Computed values

With r2SCAN meta-GGA, we obtain for HfNiZn₅ [P4/mmm] an unscreened plasma frequency of 4.88 eV, a root-mean-square Fermi velocity of 6.37 ×10⁵ m/s, a ρ0λ product of 13.8 ×10⁻¹⁶ Ω m², a minimum plasma energy ħω_p of 4.84 eV, a largest intraband plasma frequency of 4.90 eV and an electrical resistivity times electron mean free path (ρ·λ) for transport along the best axis of 13.7 ×10⁻¹⁶ Ω m².

With r2SCAN meta-GGA, we obtain for RuTa [Cmmm] an unscreened plasma frequency of 5.90 eV, a root-mean-square Fermi velocity of 5.06 ×10⁵ m/s, a ρ0λ product of 7.61 ×10⁻¹⁶ Ω m², a minimum plasma energy ħω_p of 5.82 eV, a largest intraband plasma frequency of 6.01 eV and an electrical resistivity times electron mean free path (ρ·λ) for transport along the best axis of 6.84 ×10⁻¹⁶ Ω m².

With r2SCAN meta-GGA, we obtain for Au₆Ca₂Ge [P-3m1] an unscreened plasma frequency of 5.10 eV, a root-mean-square Fermi velocity of 8.06 ×10⁵ m/s, a ρ0λ product of 16.0 ×10⁻¹⁶ Ω m², a minimum plasma energy ħω_p of 4.07 eV, a largest intraband plasma frequency of 5.55 eV and an electrical resistivity times electron mean free path (ρ·λ) for transport along the best axis of 13.9 ×10⁻¹⁶ Ω m².

Calculations on SeZr₂ [Pnnm] with r2SCAN meta-GGA yield an unscreened plasma frequency of 2.16 eV, a root-mean-square Fermi velocity of 2.41 ×10⁵ m/s, a ρ0λ product of 27.3 ×10⁻¹⁶ Ω m², a minimum plasma energy ħω_p of 1.57 eV, a largest intraband plasma frequency of 2.82 eV and an electrical resistivity times electron mean free path (ρ·λ) for transport along the best axis of 16.8 ×10⁻¹⁶ Ω m².

Calculations on Ba2Ag3P4 [Ibam] with r2SCAN meta-GGA yield an unscreened plasma frequency of 2.97 eV, a root-mean-square Fermi velocity of 5.64 ×10⁵ m/s, a ρ0λ product of 32.8 ×10⁻¹⁶ Ω m², a minimum plasma energy ħω_p of 2.61 eV, a largest intraband plasma frequency of 3.38 eV and an electrical resistivity times electron mean free path (ρ·λ) for transport along the best axis of 28.4 ×10⁻¹⁶ Ω m².

Calculations on Ni21Ga2B6 [Fm-3m] with r2SCAN meta-GGA yield an unscreened plasma frequency of 2.84 eV, a root-mean-square Fermi velocity of 2.41 ×10⁵ m/s, a ρ0λ product of 17.3 ×10⁻¹⁶ Ω m² and a degree of transport spin polarisation of 11 %.

Calculations on LaAuZn [P-6m2] with r2SCAN meta-GGA yield an unscreened plasma frequency of 4.65 eV, a root-mean-square Fermi velocity of 4.88 ×10⁵ m/s, a ρ0λ product of 13.0 ×10⁻¹⁶ Ω m², a minimum plasma energy ħω_p of 3.94 eV, a largest intraband plasma frequency of 4.97 eV and an electrical resistivity times electron mean free path (ρ·λ) for transport along the best axis of 12.0 ×10⁻¹⁶ Ω m².

Calculations on AuHf₃Pt₁₂ [P4/mmm] with r2SCAN meta-GGA yield an unscreened plasma frequency of 3.56 eV, a root-mean-square Fermi velocity of 3.94 ×10⁵ m/s, a ρ0λ product of 17.5 ×10⁻¹⁶ Ω m², a minimum plasma energy ħω_p of 2.42 eV, a largest intraband plasma frequency of 4.01 eV and an electrical resistivity times electron mean free path (ρ·λ) for transport along the best axis of 14.3 ×10⁻¹⁶ Ω m².